{"formula": "cubic YHg", "sg": "Pm-3m", "xc": "r²SCAN", "unit-cell volume [Å³]": 50.86, "number of atoms in the cell": 2}